Simulation summary

| Formula | Space group | Functional | ε(0) |
|---|---|---|---|
| Hf2ZrS6 | P-3m1 | PBE+D3(BJ) | 32.9 |